Calculations on CoNi2Ir (space group P2/m) with r²SCAN yield a magnetization of 0.95 T and a spin polarisation at the Fermi level of -51 %.